DFT results

crystal  symmetry  system  method  result
trirutile O6Ta2Zn  -  O 1s XPS peak, reference: IrO2, in space group 136  DFT (r2SCAN)  binding energy from the valence band top 528.27 eV; binding energy shift -1.73 eV; initial state part of the shift -3.13 eV; screening part of the shift 1.40 eV
monoclinic Ga2S3  Cc, #9  Ga 2p XPS peak, reference: gallium, in space group 64  DFT (r2SCAN)  binding energy from the valence band top 1117.02 eV; binding energy shift 0.62 eV; initial state part of the shift -0.54 eV; screening part of the shift 1.16 eV
LiNbO3-type LiO3Ta  -  Li 1s XPS peak, reference: lithium, in space group 229  DFT (r2SCAN)  binding energy from the valence band top 52.50 eV; binding energy shift -2.20 eV; initial state part of the shift -4.50 eV; screening part of the shift 2.30 eV
ordered In0.75Al0.25Sb  P-43m, #215  In 3d5/2 XPS peak  hybrid DFT (HSE06)  binding energy from the valence band top 441.44 eV
delafossite AlCuO2  R-3m, #166  O 1s XPS peak, reference: IrO2, in space group 136  DFT (r2SCAN)  binding energy from the valence band top 530.65 eV; binding energy shift 0.65 eV; initial state part of the shift -1.38 eV; screening part of the shift 2.03 eV
Ga3AlP4  I-42m  Ga 2p core level, reference: gallium, in space group 64  DFT (r2SCAN)  binding energy from the valence band top 1116.38 eV; binding energy shift -0.02 eV; initial state part of the shift -0.72 eV; screening part of the shift 0.69 eV
ilmenite-type NiO3Ti  -  Ni 2p3/2 XPS peak  r2SCAN+U  binding energy from the valence band top 856.11 eV
orthorhombic Cu2Se4SiZn  -  Se 3d XPS peak, reference: 2H-NbSe2, in space group 194  DFT (r2SCAN)  binding energy from the valence band top 54.68 eV; binding energy shift 1.58 eV; initial state part of the shift 0.90 eV; screening part of the shift 0.68 eV
rhombohedral perovskite AlLaO3  -  La 3d5/2 XPS peak  hybrid DFT (HSE06)  binding energy from the valence band top 827.34 eV
BaS3Te  Pnma, #62  Ba 3d XPS peak, reference: barium, in space group 229  DFT (r2SCAN)  binding energy from the valence band top 779.68 eV; binding energy shift -0.82 eV; initial state part of the shift -2.31 eV; screening part of the shift 1.50 eV
tetragonal O3PbTi  P4mm, #99  O 1s XPS peak  hybrid DFT (HSE06)  binding energy from the valence band top 527.34 eV
pyroxene-type BiGaO3  -  Bi 4f XPS peak, reference: bismuth, in space group 166  DFT (r2SCAN)  binding energy from the valence band top 157.41 eV; binding energy shift 0.41 eV; initial state part of the shift -0.97 eV; screening part of the shift 1.38 eV